We ran DFT (PBEsol) on CsCl-type PdAl (compare: structure) and found that its volume V from the PBE functional revised for solids (PBEsol) is 14.08 Å³/atom and its PBEsol formation enthalpy ΔHf at 0 K is -0.896 eV per atom. Experimentally, PdAl (phase not stated) has a formation enthalpy of -180 kJ/mol.